| formula | symmetry | case | theory | remark | result |
|---|---|---|---|---|---|
| beta-cristobalite SiO2 | I-42d | +2% biaxial strain in the (001) plane | PBEsol | - | direction-averaged hole mass mh (harmonic mean) 2.544 m_e; energy difference ΔE with respect to the unstrained lattice 1.027 meV atom⁻¹; mean in-plane normal stress in the tension-positive convention 0.753 GPa |
| trigonal AlYO3 | P3m1 | - | SCAN | - | direction-averaged hole mass mh (harmonic mean) 1.321 m_e |
| rhombohedral Mg2TiSiO6 | R3 | - | LDA | doubtful | direction-averaged hole mass mh (harmonic mean) 1.571 m_e |
| tetragonal BaCaTi2O6 | P4/mmm | under biaxial strain of +4.5% in the (110) plane | PBE | doubtful | direction-averaged hole mass mh (harmonic mean) 1.269 m_e |